Simulation summary

crystal  space group  functional  non-SOC r2SCAN band gap [eV]
LaSc3S6  P21/m  r2SCAN  0.97